At the hybrid DFT (HSE06) level, NaTl5Br6 (space group #12) shows a calculated minimum direct band gap of 3.10 eV, a calculated E_gap with SO coupling of 2.81 eV and a calculated minimum direct band gap with spin-orbit coupling of 2.86 eV.

According to DFT (r2SCAN), Li3CuO2 (space group Ibam) has a DOS effective mass md* of the conduction band of 1.3 mₑ, an effective density of states in the conduction band at room temperature of 3.8e+19 cm⁻³, an E_CB2 − E_CB1 of 0.06 eV, an effective mass of holes of 0.94 mₑ, a valence band DOS mass of 1.2 mₑ and a valence-band effective DOS at room temperature of 3.1e+19 cm⁻³.